Calculated properties

[MACE-MPA-0 (machine-learned potential)] RbLiCdO2 in #156: lowest optical phonon at the zone centre (negative if imaginary) = 66.24 cm⁻¹
[r2SCAN+U] Ba2FeWO6 in #71, neutral Ba-site vacancy (VBa), Ba-rich: change of net moment = 2 μB